DFT results

According to DFT (r2SCAN), N₄Np₂Sr in I4₁/amd, #141 has an E_hull of 0.0 meV atom⁻¹, a cohesive energy E_c of 5.65 eV atom⁻¹, a density of 8.29 g cm⁻³ and a heat of formation with spin-orbit effects included of -1.436 eV atom⁻¹.
According to DD-r²SCANH with spin-orbit coupling, ZnGe(BO3)2 in R-3 has a theoretical band gap E_g of 7.71 eV.
According to r²SCAN+U, Ca₄F₁₀V in C2/m, #12 (absolute temperature 300 K) has a cubic anharmonic force as a percentage of the harmonic force at classical thermal displacements of 19, a 100 × τ_4ph⁻¹/τ_total⁻¹ for heat-carrying modes of 8 and a percentage contribution of tunneling to thermal conductivity of 27.
According to DFT (r2SCAN), AgNiSc₂ in P4/mmm, #123 has a scandium 3d density of states at the Fermi energy per eV per scandium atom of 0.76, a nickel 3d density of states at the Fermi energy per eV per nickel atom of 0.52 and a silver 4d density of states at the Fermi energy per eV per silver atom of 0.081.